When a slab model of the (110) surface of Mo₃TaTi₂ (film thickness ~9 Å) is calculated with HSE, the density of states N(E) averaged over approximately EF ± 0.2 eV is 0.717 states/eV per atom.
When a chemically disordered alloy of Ir₁.₅Al₂.₅C₃ (#166) is calculated with r²SCAN (remark: The cell didn't keep the structure that is given, since its atoms lie 0.32 Å (rms) from their sites, so its values are those of a distorted form), the alloy formation energy relative to the end members is 141.9 meV per atom, the regular solution parameter Ω is 1.059 eV per shared site, the total spin moment per atom is 0.00 Bohr magnetons per atom, the density is 7.74 g cm⁻³ and the relative volume deviation from Vegard's law is 1.7 %.
When CsCl-type CdTm is calculated with rev-vdW-DF2, the speed of sound for longitudinal waves is 3.32 km/s, the transverse speed of sound is 1.75 km/s and the ΘD is 195 K.
When C₈H₇ClO₂Ru (#2) (+1% isotropic strain within the (001) plane) is calculated with HSE06+D3(BJ), the calculated minimum direct band gap is 4.012 eV.
We ran r2SCAN+rVV10 on Bi₂MgZr (#123) and found that its optical dielectric constant (real part, 633 nm) is 0.01 and its optical dielectric constant (imaginary part, 633 nm) is 18.
We ran r2SCAN+rVV10 on C₆H₈MnO₄ (#15) and found that its O 2p electron count per atom (filled states) is 4.8 and its occupied O 2p band center relative to the valence band maximum is -4.82 eV.
We ran r2SCAN+rVV10 on Hg3GaBr (C2) and found that its worst-axis ρ0λ is 71.8 ×10⁻¹⁶ Ω m².
When Ga₂Ge₂O₇ (#14) is calculated with HSE, the calculated minimum direct band gap is 4.55 eV.
When Ca₄SSe₄Sr₂Te (#5) is calculated with r²SCAN, the reciprocal of the direction-averaged inverse hole effective mass is 0.486 mₑ, the highest Γ-point phonon frequency of the simulation cell is 229.4 cm-1 and the energy relative to the composition-weighted average of Sr₂Ca₄TeSe₅ and Sr₂Ca₄TeS₅ in their C2 forms is 1.949 meV per atom.
When N on S's site in Cu2CdGeSeS3 (Cm) (site 2a at 0.89 0 0.75, in the growth that favours it most) is calculated with r2SCAN with HSE06 band edges, the formation energy (EF = Eg/2) is 2.63 eV.
We ran r²SCAN on LiNa₂PS₄ (#121) and found that its E above hull is 20 meV per atom, its cohesive energy is 3.42 eV per atom and its density is 2.22 g cm⁻³.
When Ga₂Se₃ (#109) is calculated with HSE, the calculated E_gap is 2.8 eV. As measured, Ga2Se3 (β, Cc) has a band gap of 1.98 eV (300 K, electrical).
We ran HSE on C7H6NNaO3S2 (P212121) and found that its calculated E_gap is 3.5 eV.
When Br₆K₂Sn (#128) is calculated with r2SCAN+rVV10, the dω_max/dP is 7.5 cm-1/GPa, the Grüneisen parameter γi of the highest-wavenumber mode is 0.59, the minimum mode Grüneisen parameter for frequencies at or above 50 cm-1 is 0.2 and the K is 17 GPa. Experimentally, Br6K2Sn (phase not stated) has a bulk modulus of 12.5 GPa.
We ran r2SCAN+U on Cd₂OS (#122) and found that its shear modulus is 16 GPa and its Young's modulus (Y) is 46 GPa.
We ran r²SCAN on N₂PTi₄ (#63) and found that its shear modulus is 111 GPa, its Young's modulus (Y) is 284 GPa, its Poisson's ratio ν is 0.28, its density is 5.03 g cm⁻³, its bulk modulus B is 214 GPa and its AU is 0.42.
When Ga₃PdSr₂ (#25) is calculated with r²SCAN, the DOS at EF is 0.57 per eV per atom.
When Y2Ir2Cu (Immm) is calculated with r²SCAN, the bulk elastic modulus is 131 GPa.
We ran r2SCAN+rVV10 on Ba₂OSe₃Zr (#71) and found that its hole effective mass along the a axis is 0.31 mₑ, its hole effective mass along the b axis is 0.99 mₑ and its c-axis hole mass mh,c is 1.4 mₑ.
We ran r2SCAN, harmonic on CsFr₂H₃ (#164) and found that its maximum phonon frequency (r2SCAN) is 693 cm-1, its softest cell-doubling zone-boundary phonon in r2SCAN (imaginary frequencies given as negative) is 17 cm-1, its upper-to-lower edge frequency ratio of the lowest phonon band gap (r2SCAN, 1 if no gap) is 6.56, its 1D u_rms(H) at 0 K (r2SCAN) is 0.1868 Å, its average H-projected phonon frequency (r2SCAN) is 501 cm-1 and its average force constant of the H atoms from the r2SCAN meta-GGA is 15 N/m.
When S₃Se₃Sn₂Zr (#156) (external pressure of 1 GPa) is calculated with rVV10 (remark: without LO-TO splitting), the highest-frequency Γ mode without LO–TO splitting is 310 cm-1.
When ScTe (P63/mmc) is calculated with r²SCAN, the bulk elastic modulus is 69 GPa.
When kesterite Cu₂GeS₄Zn is calculated with r²SCAN, the mean atomic volume is 19 Å³ per atom.
We ran r2SCAN+rVV10 on CeAm3As4 (Cmmm) and found that its closest Ce–As contact distance is 2.94 Å and its closest Am–As contact distance is 2.96 Å.